With PBEsol, we obtain for PdTi3Ge2Si2 (Pm) a conventional cell volume of 125.0 Å³, a number of formula units Z of 1 and a volume per atom of 15.63 Å³.
Calculations on CaMg5Sb4 (P-3m1) with r2SCAN+rVV10 yield a conventional cell volume of 270.3 Å³ and a number of atoms in the cell of 10.
Calculations on YScIn2N4 (R-3m) with LDA yield a conventional cell volume (hexagonal axes) of 294.8 Å³ and a number of formula units Z of 3.
With SevenNet-0 (machine-learned potential), we obtain for NbN (I41md) a conventional cell volume (8 atoms) of 88.61 Å³.